{"compound": "tetragonal LaCuBi2", "space_group": "P4/nmm, No. 129", "method": "r²SCAN+rVV10", "Poisson's ratio": 0.31, "volumetric mass density [g/cm^3]": 9.77, "incompressibility K [GPa]": 64.4}